When triclinic MnTlLi2Cl8 in P-1, no. 2 is calculated with r²SCAN+U shifted to the HSE06 gap, the refractive index for 589 nm light polarised at an angle of 49° to the a-axis is 1.85, the n(589 nm) at 36° from c is 2.13 and the real part of the refractive index at 589 nm with the electric field 46° off the b axis is 2.58. When monoclinic InGdCl6 in C2, no. 5 is calculated with r²SCAN+rVV10 shifted to the HSE06 gap, the index of refraction at 589 nm for light polarized perpendicular to the ab-plane is 1.80, the real part of the refractive index for E ∥ a at 589 nm is 1.84 and the n_b(589 nm) is 1.84. We ran r²SCAN+U shifted to the HSE06 gap on monoclinic Co2O7C2 in C2, no. 5 and found that its refractive index for 589 nm light polarised at an angle of 6° to the a-axis is 1.71, its n_b(589 nm) is 1.74 and its principal refractive index at 589 nm (axis nearly normal to the ab plane) is 1.92. When monoclinic U2Na3KSe6 in C2/m, no. 12 is calculated with r²SCAN+rVV10 shifted to the HSE06 gap, the n(589 nm) at 16° from c is 2.21, the refractive index for 589 nm light polarised at an angle of 27° to the a-axis is 2.45 and the n_b(589 nm) is 2.51.